Computed values

formula; space group; system; functional; remark; result
SnCuLa2O6; P21/m, #11; evaluated at temperature T = 600 K; r²SCAN; -; "cubic-to-harmonic force ratio in percent at classical thermal displacements 23; percentage contribution of four-phonon processes to the scattering of heat-carrying phonons 11; wave-like tunneling share of κ_L in percent 43"
FeLaSi2 (150) surface; Cmcm, #63; Fe termination above Si; r²SCAN; -; surface energy γ 1.09 J/m²
CuAu-type PtNi; -; biaxially strained by -1.2% in the (100) plane; LDA; doubtful; volume 12.3 Å3/atom
sulvanite NbCu3Se4; -; valence-band holes; r²SCAN with spin–orbit coupling; -; "max. power factor/τ (T = 300 K) 13 ×10¹⁰ W/(m K² s); max. power factor/τ (T = 600 K) 35 ×10¹⁰ W/(m K² s); max. power factor/τ (T = 900 K) 52 ×10¹⁰ W/(m K² s)"